clinopyroxene ScNaGe2O6, valence-band holes by r2SCAN with spin–orbit coupling -> Seebeck coefficient at 600 K and a carrier concentration of 1e+18 cm⁻³ 804 uV/K, Seebeck coefficient at 600 K and a carrier concentration of 1e+19 cm⁻³ 605 uV/K, Seebeck coefficient at 600 K and a carrier concentration of 1e+20 cm⁻³ 408 uV/K, Seebeck coefficient at 600 K and a carrier concentration of 1e+21 cm⁻³ 216 uV/K
LaOS (space group Cmce), conduction electrons by HSE06 with spin–orbit coupling -> Seebeck coefficient at 600 K and a carrier concentration of 1e+18 cm⁻³ -755 uV/K, Seebeck coefficient at 600 K and a carrier concentration of 1e+19 cm⁻³ -557 uV/K, Seebeck coefficient at 600 K and a carrier concentration of 1e+20 cm⁻³ -359 uV/K, Seebeck coefficient at 600 K and a carrier concentration of 1e+21 cm⁻³ -164 uV/K
YAlO3 (space group R-3c), holes by HSE06 with spin–orbit coupling -> Seebeck coefficient at 600 K and a carrier concentration of 1e+18 cm⁻³ 719 uV/K, Seebeck coefficient at 600 K and a carrier concentration of 1e+19 cm⁻³ 522 uV/K, Seebeck coefficient at 600 K and a carrier concentration of 1e+20 cm⁻³ 332 uV/K, Seebeck coefficient at 600 K and a carrier concentration of 1e+21 cm⁻³ 181 uV/K
ZnSiAsP (space group Cc), electrons by r2SCAN with spin–orbit coupling -> Seebeck coefficient at 600 K and a carrier concentration of 1e+18 cm⁻³ -572 uV/K, Seebeck coefficient at 600 K and a carrier concentration of 1e+19 cm⁻³ -377 uV/K, Seebeck coefficient at 600 K and a carrier concentration of 1e+20 cm⁻³ -199 uV/K, Seebeck coefficient at 600 K and a carrier concentration of 1e+21 cm⁻³ -70 uV/K
MoSBr (space group F-43m), conduction electrons by HSE06 with spin–orbit coupling -> Seebeck coefficient at 600 K and a carrier concentration of 1e+18 cm⁻³ -638 uV/K, Seebeck coefficient at 600 K and a carrier concentration of 1e+19 cm⁻³ -440 uV/K, Seebeck coefficient at 600 K and a carrier concentration of 1e+20 cm⁻³ -246 uV/K, Seebeck coefficient at 600 K and a carrier concentration of 1e+21 cm⁻³ -83 uV/K
TaCuRb2S4 (space group Fddd), valence-band holes by r2SCAN with spin–orbit coupling -> Seebeck coefficient at 600 K and a carrier concentration of 1e+18 cm⁻³ 785 uV/K, Seebeck coefficient at 600 K and a carrier concentration of 1e+19 cm⁻³ 586 uV/K, Seebeck coefficient at 600 K and a carrier concentration of 1e+20 cm⁻³ 388 uV/K, Seebeck coefficient at 600 K and a carrier concentration of 1e+21 cm⁻³ 191 uV/K
orthorhombic tungsten diphosphide, conduction electrons by r2SCAN with spin–orbit coupling (remark: The undoped crystal's own electrons and holes change the coefficient by 10 μV/K or more up to 10²¹ per cm³ at 300 K, up to 10²¹ at 600 K and up to 10²¹ at 900 K, and the second set's often at heavier doping and lower temperature too. Those values, of which some even have their sign reversed, hang on the overlap, and on giving electrons and holes the same relaxation time. r2SCAN can close a real gap. HSE06 gives these bands no gap) -> Seebeck coefficient at 600 K and a carrier concentration of 1e+18 cm⁻³ 1 uV/K, Seebeck coefficient at 600 K and a carrier concentration of 1e+19 cm⁻³ 1 uV/K, Seebeck coefficient at 600 K and a carrier concentration of 1e+20 cm⁻³ 1 uV/K, Seebeck coefficient at 600 K and a carrier concentration of 1e+21 cm⁻³ -2 uV/K
TiSnO3 (space group P21/m), holes by r2SCAN with spin–orbit coupling -> Seebeck coefficient at 600 K and a carrier concentration of 1e+18 cm⁻³ 661 uV/K, Seebeck coefficient at 600 K and a carrier concentration of 1e+19 cm⁻³ 463 uV/K, Seebeck coefficient at 600 K and a carrier concentration of 1e+20 cm⁻³ 268 uV/K, Seebeck coefficient at 600 K and a carrier concentration of 1e+21 cm⁻³ 102 uV/K